Q: What does PET-MAD-S 1.6 (machine-learned potential) give for orthorhombic Zr2Se (Cmcm, no. 63)?
A: The volume of the conventional unit cell is 265.1 Å³ and the number of atoms in the cell is 12.